Calculated properties

According to r²SCAN, Pd$_{3}$Pt$_{2}$In (space group #11) has an average Bader volume per Pd atom of 15.2 Å3, an average Bader volume per Pt atom of 17.6 Å3 and an average Bader volume per In atom of 13.6 Å3.
At the PET-OMat-S+D3(BJ) (machine-learned potential) level, AgScSeTe (space group #160) (remark: without LO-TO splitting) shows a highest phonon wavenumber at q = 0 (without LO–TO splitting) of 220 cm^-1.
According to r²SCAN, Hf$_{3}$In (space group #221) has a ħω_p of 3.6 eV, a ⟨v_F²⟩^(1/2) of 0.39 ×10⁶ m/s, a spin-summed density of states at the Fermi energy of 0.71 per eV per atom, a λ of 0.38, an electron-phonon coupling parameter for transport of 0.39 and a median phonon energy weighted by α_tr²F(ω)/ω of 13 meV.
At the PBEsol level, Ba$_{2}$Pd$_{2}$Al (space group #43) shows a heat of formation of -0.57 eV per atom.